Simulation summary

[DFT (r2SCAN)] Na2UTe2O10 (space group #12): isochoric heat capacity C_V at T = 50 K = 54 J/(mol K), isochoric heat capacity C_V at T = 100 K = 135 J/(mol K), isochoric heat capacity C_V at T = 200 K = 234 J/(mol K), isochoric heat capacity C_V at T = 298 K = 285 J/(mol K), isochoric heat capacity C_V at T = 600 K = 345 J/(mol K), isochoric heat capacity C_V at T = 1000 K = 363 J/(mol K)
[DFT (r2SCAN)] Ba3Am2O7 (space group #139): E_hull = 14 meV per atom, E_coh per atom = 5.56 eV per atom, density of states at the Fermi level = 0.16 per eV per atom, bare Sommerfeld coefficient = 4.4 mJ/(mol K²), crystal density = 7.83 g/cm³, E_form (SOC) = -3.081 eV per atom